crystal  space group  system  theory  HSE06 diffusion barrier for interstitial copper along the most favourable path [eV]
MnGe2O6  P42/mnm, No. 136  ion: Cu, by: interstitial, directions: 1  a search for hops corrected in HSE06 (with a learned potential, which alone relaxed some or all structures)  0.406